Calculated properties

crystal  symmetry  system  theory  remark  result
MgNb2Rh2  P4/mbm, #127  -  r²SCAN  -  reflectance (450 nm) 54 %; reflectance (550 nm) 54 %; reflectance (633 nm) 55 %; reflectance (650 nm) 55 %
CaPb3Se4  Pm-3m, #221  (110)-oriented surface  r2SCAN+rVV10  -  surface energy 0.51 J/m2
C20H19Br  Pc  -  r2SCAN+rVV10  -  distance to the next valence band 0.00 eV
Hf4BiAsP2  P-6m2, #187  -  r²SCAN  -  field gradient Vzz (Bi) -8.85 ×10²¹ V/m²; field gradient's asymmetry (Bi) 0.00; quadrupole coupling size (Bi) 90.3 MHz; highest NQR line (Bi) 15.0 MHz; field gradient Vzz (As) -1.57 ×10²¹ V/m²; field gradient's asymmetry (As) 0.00
Si4CGe3  P3m1, #156  (11-20)-oriented surface, d_slab = 7.4 Å  vdW-DF2  doubtful: it includes the strain energy of another functional's geometry  surface energy 0.37 J/m2
Sc2Ag2AlIn  Pm, #6  -  LDA  -  computed band gap 0.00 eV
zinc cobaltite  Fd-3m, #227  -  r²SCAN  -  electronic permittivity by r2SCAN 6.82
pyroxene-type BiGaO3  -  Ga 2p level, reference: gallium, in space group 64  r²SCAN  -  binding energy from the valence band top 1115.75 eV; binding energy shift -0.65 eV; initial state part of the shift -2.58 eV; screening part of the shift 1.93 eV
MgCdTe4  R-3  -  r2SCAN+rVV10  -  volume 30.1 Å³/atom
NbN2F5  Imm2, #44  -  r2SCAN and r2SCAN+rVV10  -  highest polar longitudinal frequency 2416 cm-1
double perovskite NaGdMgWO6  -  at T = 600 K  r²SCAN  -  frequency below which heat is carried in 100 nm grains (50%) 60 cm-1; frequency below which heat is carried in 100 nm grains (90%) 267 cm-1
MgCo4Al8  I4/mmm  -  r²SCAN  -  reflectance (450 nm) 47 %; reflectance (550 nm) 41 %; reflectance (633 nm) 49 %; reflectance (650 nm) 51 %
Sr2NiPt4Sb3  P-4m2, #115  -  r²SCAN  -  sizes of spin moments (with spin-orbit coupling, Ni) 0.90 μB; net spin moment (with spin-orbit coupling) 0.92 μB per formula unit
I4/mmm TiAl3(101) on P-31m InSiTe3(0001)  -  -  r2SCAN+rVV10  this method failed a lab check: work of separation  work of separation 1.28 J/m²
Ru2ZnB2  Cmmm  -  r²SCAN  -  shear modulus 99.9 GPa; Young's modulus 260 GPa; Poisson ratio 0.30; density 9.16 g/cm³; hydrostatic bulk modulus 201 GPa; universal anisotropy index 1.1
In2GeS4  Pnma, #62  at T = 600 K  r²SCAN  -  frequency below which heat is carried (50%) 36 cm-1; frequency below which heat is carried (90%) 96 cm-1